Simulation summary

Within r²SCAN, Pt2Mg3Sc3 in P-62m is found to have a unscreened plasma energy of free electrons of 3.56 eV, a least unscreened plasma energy over polarisations of 3.30 eV, a lowest plasmon of 12.28 eV, a plasmonic quality −ε1/ε2 at 633 nm of 0.62, a sunlight absorbed by an opaque piece of 36 % and a daylight through a 10 nm film of 30 %.
La4N2Te2Se in C2/m (at 300 K) was studied in r2SCAN+rVV10, where its frequency below which heat is carried in 100 nm grains (50%) equals 62 cm-1 and its frequency below which heat is carried in 100 nm grains (90%) equals 332 cm-1.